Calculated properties

ZnTm<sub>2</sub>BaO<sub>5</sub> [Pnma]
functional: r2SCAN+D3
formation energy from the elements: -3.29 eV atom⁻¹

layered perovskite distrontium titanate
functional: r2SCAN meta-GGA
in-plane (ab) hole effective mass: 2.7 m_e
c-axis hole mass m<sub>h</sub>,c: 1.0 m_e

Th2CdP2O2 [P-4m2], temperature: 300
functional: r2SCAN meta-GGA
c-axis lattice thermal conductivity at room temperature from the Boltzmann transport equation with r2SCAN: 4.12 W m⁻¹ K⁻¹

AlGaAg<sub>2</sub>O<sub>4</sub> [I-4], holes
functional: r2SCAN + SOC
remark: The undoped crystal's own electrons and holes change the coefficient by 10 μV/K or more up to 10¹⁸ per cm³ at 600 K and up to 10¹⁹ at 900 K, and the second set's often at heavier doping and lower temperature too. Those values, of which some even have their sign reversed, hang on the gap, and on giving electrons and holes the same relaxation time. r2SCAN usually makes a gap too narrow. HSE06 gives these bands a gap of 1.95 eV
Seebeck coefficient at 600 K and a carrier concentration of 1e+18 cm⁻³: 690 uV/K
Seebeck coefficient at 600 K and a carrier concentration of 1e+19 cm⁻³: 632 uV/K
Seebeck coefficient at 600 K and a carrier concentration of 1e+20 cm⁻³: 435 uV/K
Seebeck coefficient at 600 K and a carrier concentration of 1e+21 cm⁻³: 237 uV/K

CdBaAsH [P4/nmm], in the unit cell of BaMgAsH
functional: HSE06 hybrid DFT
remark: without LO-TO splitting
ω<sub>max</sub>(Γ): 802 cm-1

Cd<sub>2</sub>TeS [P-4m2]
functional: r2SCAN+rVV10
electric field gradient V<sub>zz</sub> at Cd: -1.79 ×10²¹ V/m²
electric field gradient asymmetry η at the cadmium nucleus: 0.11
electric field gradient V<sub>zz</sub> at Te: 10.7 ×10²¹ V/m²
electric field gradient asymmetry η at the tellurium nucleus: 0.00
electric field gradient V<sub>zz</sub> at S: -3.59 ×10²¹ V/m²
electric field gradient asymmetry η at the sulfur nucleus: 0.00

ZrHfCSb [P-3m1]
functional: r2SCAN meta-GGA
absorption cross section per unit volume of a small sphere in water from 400 to 700 nm: 17 μm²/μm³
absorption cross section per unit volume of a small sphere in water from 700 to 1350 nm: 5.6 μm²/μm³

Na<sub>8</sub>As<sub>2</sub>Po [Immm]
functional: r2SCAN+rVV10
conduction-band density-of-states effective mass: 0.10 m_e
CB effective density of states at room temperature: 8.3e+17 cm^-3
gap to the next-higher conduction band: 1.85 eV
effective hole mass: 0.81 m_e
hole density-of-states effective mass: 1.7 m_e
VB effective density of states at room temperature: 5.5e+19 cm^-3